Computed values

Calculations on Mg4GaGe3 (Pmm2) with r²SCAN yield an elastic constant (C11) of 113 GPa, an elastic constant (C12) of 18.8 GPa, an elastic constant (C13) of 53.9 GPa, an elastic constant (C22) of 107 GPa, an elastic constant (C23) of 36.0 GPa and an elastic constant (C33) of 103 GPa.

With PBEsol+DMFT at 600 K, paramagnetic, we obtain for K3BaNb2Mo2O12 (Fdd2) (double counting: following, bands: pbesol, kelvin: 600) a paramagnet's gap by DMFT of 0.0 eV, a mass enhancement by DMFT of 1.40, an electronic heat capacity coefficient γ by DMFT, per formula unit of 22.7 mJ/(mol K²), a paramagnet's largest lasting local moment along one axis by DMFT of 0.44 μB and a largest instantaneous local moment along one axis by DMFT of 1.69 μB.

Calculations on EuSO4 (Pnma) with r²SCAN yield a net magnetic moment of 1.17 μB/atom.

With PBEsol, we obtain for Cs2RbTl3I6 (C2/m) (-2.4% biaxial strain parallel to (001)) an energy relative to the unstrained cell of 2.076 meV/atom and a mean in-plane stress, positive in tension of -0.295 GPa.

Calculations on C12H22O4Pb (P-1) with r2SCAN+rVV10 yield a gap slope with pressure of 57.8 meV/GPa, a calculated gap slope with log volume of -0.76 eV, a calculated least direct gap slope with log volume of 0.33 eV and a hydrostatic bulk modulus of 13.1 GPa.

Calculations on Co2Ni5Ir2 (P-1) with r²SCAN yield a field gradient Vzz (Co) of -2.27 ×10²¹ V/m², a quadrupole coupling size (Co) of 23.1 MHz and a highest NQR line (Co) of 4.88 MHz.

With HSE06, we obtain for the Na14Mn2O9 (10-10) surface (P-3) (Na2O termination above Na2O and Na2O, from the bulk band edges) a surface electron affinity of 0.94 eV.

With r²SCAN, we obtain for Zr4Ir3 (R-3m) an interband ε2 (0.5 eV) of 33, an interband ε2 (0.75 eV) of 29, an interband ε2 (1 eV) of 26, an interband ε2 (1.25 eV) of 22, an interband ε2 (1.5 eV) of 24 and an interband ε2 (2 eV) of 19.

With r2SCAN+rVV10, we obtain for the Mössbauer signal from 237Np nuclei in NpPo (R-3m) an isomer shift against NpAl2 (Np) of 32 mm/s.

With G₀W₀@r2SCAN, we obtain for AgHg2GaTe4 (I-42m) an electrons' onset of fast impact ionisation by G0W0 of 5.45 eV, a calculated band gap by G0W0, as the ionisation rates use it of 0.50 eV, a holes' onset of fast impact ionisation by G0W0 of 4.2 eV and a lifetime of electrons 15 eV above the conduction bottom by G0W0 of 0.57 fs.

With r²SCAN, we obtain for Ca2CdP2 (Cmc21) (300 K) a cubic forces at classical thermal displacements percent of harmonic of 18, a four phonon percent of heat carrying phonons scattering of 4 and a tunnelling percent of conductivity of 6.

With WC, we obtain for the Au3Sn4 (100) surface (C2/m) (thickness t = 3.8 Å) a work function of 4.36 eV.

Calculations on ScZrAl (P4/nmm) with r²SCAN yield a magnetisation of 0.024 T and a spin polarisation at Fermi level of 2 %.

Calculations on V3CoNi2 (P4/mmm) with r²SCAN (remark: metallic, and in good metals electrons carry most of the heat) yield a bulk over shear modulus of 2.64, a longitudinal sound speed of 6.30 km/s, a transverse sound speed of 3.16 km/s, a mean sound speed of 3.55 km/s, a Debye temperature of 466 K and a minimum lattice thermal conductivity of 1.4 W/(m K).

Calculations on Ta4VMo5 (P4/mmm) with r²SCAN yield a states at the Fermi level per eV per atom of its element (Ta 5d) of 0.37, a states at the Fermi level per eV per atom of its element (V 3d) of 0.75 and a states at the Fermi level per eV per atom of its element (Mo 4d) of 0.60.

Calculations on Ca2LaYSe4 (P2/m) with r2SCAN+rVV10 yield an elastic constant (C11) of 116 GPa, an elastic constant (C12) of 33.4 GPa, an elastic constant (C13) of 48.4 GPa, an elastic constant (C22) of 116 GPa, an elastic constant (C23) of 48.3 GPa and an elastic constant (C33) of 100 GPa.

With r2SCAN + SOC, we obtain for SrNi2Ir (R-3m) a spin magnetisation of 0.13 T.

With r²SCAN, we obtain for Pd4Ag3Zn2 (C2/m) a plasma frequency of 6.23 eV, a rms Fermi velocity of 8.81 ×10⁵ m/s, a resistivity times mean free path of 12.1 ×10⁻¹⁶ Ω m², a lowest plasma frequency of 5.39 eV, a highest plasma frequency of 7.13 eV and a resistivity times mean free path along best axis of 9.83 ×10⁻¹⁶ Ω m².

Calculations on a hydrogen interstitial defect (H_i) in Ba3Al(BO3)3 (R-3) (Δμ at the growth limit of lowest defect ΔHf) with r2SCAN with HSE06 band edges yield a formation energy with Fermi level in mid gap of 1.81 eV.

With r²SCAN, we obtain for ordered W0.5Mo0.5 (P4/nmm) a formation energy of 0.00 eV/atom.

Calculations on Si on N's site in Y(CN2)F (P21/m) (site 2e at 0.56 0.25 0.78) with HSE06 (remark: further charges may be stable) yield a transition level above valence band (+3/+2) of 1.59 eV, a transition level below conduction band (+3/+2) of 2.96 eV, a transition level above valence band (+2/+1) of 1.93 eV, a transition level below conduction band (+2/+1) of 2.63 eV, a transition level above valence band (+1/0) of 2.06 eV and a transition level below conduction band (+1/0) of 2.50 eV.

With r2SCAN+rVV10 shifted to the HSE06 gap, we obtain for C16H20N2OS (P-1) a refractive index at 589 nm (at 45° from c) of 1.67, a refractive index at 589 nm (at 30° from b) of 1.74 and a refractive index at 589 nm (at 50° from a) of 1.93.

Calculations on Ba4Bi2I (I-42d) with r2SCAN+rVV10 yield a density of 6.14 g/cm³, an energy above competing phases of 33 meV/atom, a cohesive energy of 3.53 eV/atom and a states at Fermi level of 0.54 per eV per atom.

With SevenNet-0+D3(BJ) (machine-learned potential), we obtain for C2H4FNS (P-1) a volume of 10.2 Å³/atom.